Task: estimate the rev-vdW-DF2 result for Tl2CdSnSe4 (I-42m, No. 121).
Answer: cell volume V (Z = 2) 451.4 Å³ and volume per atom 28.21 Å³

Task: estimate the r²SCAN result for CaAl2HfO6 (R32).
Answer: unit cell volume (hexagonal axes, 30 atoms) 292.6 Å³